DFT results

## Pnma Ba3GeO(010) on Pnma CaTiO3(010)
r²SCAN+rVV10 results
work of interfacial separation: 1.64 J m-2
closest atomic contact across the interface: 1.84 Å
interface dipole potential step ΔV: -1.95 eV

## tetragonal Mg2PdAg (P4/mmm)
DFT-r2SCAN results
(ρλ)_max (worst transport axis): 9.35 ×10⁻¹⁶ Ω m²

## tetragonal UPt2Zn4 (P42/mnm)
DFT-r2SCAN results
crystal density: 12.45 g/cc
energy above the lowest-energy combination of other phases: -34 meV per atom
cohesive energy (E_coh): 3.83 eV per atom
density of states at the Fermi level: 0.47 per eV per atom

## Rb4AsH (C2/c)
r²SCAN+rVV10 results
energy above hull (E_hull): 56 meV per atom
cohesive energy (E_coh): 1.77 eV per atom
crystal density: 2.78 g/cc

## Sr2Ca2P2O (I4/mmm), (101) surface, ending in half a plane of CaO over Sr, from the bulk band edges
DFT-HSE06 results
surface ionisation energy: 2.83 eV

## tetragonal VCo2Pb (I4/mmm), at the lattice parameters of VCo2Ge
WC results
magnetic moment: 0.58 Bohr magnetons per atom

## monoclinic Hf2Nb3Ge4 (P21/c)
DFT-r2SCAN results
nearest-neighbour spacing d(Ge–Ge): 2.56 Å
shortest Nb–Ge bond length: 2.57 Å
shortest Hf–Ge bond length: 2.76 Å

## La2Sc2HfZrPt4 (C222), +4.5% shear strain between [100] and [001]
MGGAC results
near-Fermi-level density of states (DOS, window half-width ≈ 0.2 eV): 0.861 states/eV per atom

## hexagonal LiSnP (P63mc)
DFT-r2SCAN results
compression modulus: 34 GPa

## triclinic BaAg2SnTeS3 (P1)
r²SCAN+rVV10 results
specific heat capacity at constant volume c_V (T = 298 K): 0.272 J/(g K)

## monoclinic C6H4Au2Cl6N2S2 (C2/c)
r²SCAN+rVV10 results
m_h* at 15° from [101]: 3.3 m_0
m_h* at 23° from [10−1]: 10 m_0
m_h* (∥ b): 39 m_0

## orthorhombic CaMgAuGa (Cmc21)
DFT-r2SCAN results
volume-normalised absorption cross-section of a small spherical particle in water over 400–700 nm: 16 μm²/μm³
volume-normalised absorption cross-section of a small spherical particle in water over 700–1350 nm: 6.3 μm²/μm³